Calculated properties

Task: estimate the r2SCAN+rVV10 with HSE06 band edges result for Cu2HgSiTe4(001) grown on Sc2S3(001).
Answer: VBM of Cu2HgSiTe4 relative to Sc2S3 1.04 eV and CBM of Cu2HgSiTe4 relative to Sc2S3 -0.20 eV